Calculated properties

Within r2SCAN, NaCa3Zn2 (P4mm) is found to have a unit cell volume (Z = 1) of 177.6 Å³. Within HSE06, Ta<sub>2</sub>Si<sub>3</sub>C<sub>4</sub>Ge (I-4m2) is found to have a volume of the conventional unit cell (20 atoms) of 271.9 Å³.